DFT results

WBO₄ (space group No. 141), start: HSE06 by spin-polarised G0W0@HSE06 => energy of the lowest unoccupied d state relative to the CBM (G0W0 on HSE06) 0.00 eV